Computed values

| crystal | space group | theory | softest optical mode frequency at q = 0 (negative if unstable) [cm^-1] |
|---|---|---|---|
| Ta2Au | Fmmm, orthorhombic | DFT-PBEsol | 68.90 |
| RbK3Na2As2 | P3m1, trigonal | DFT-r2SCAN | 49.06 |
| MgTiZr2C | P4/mmm, tetragonal | PET-OMAD-S (machine-learned potential) | 154.3 |
| La2RhGe | Amm2, orthorhombic | DFT-HSE06 | 53.35 |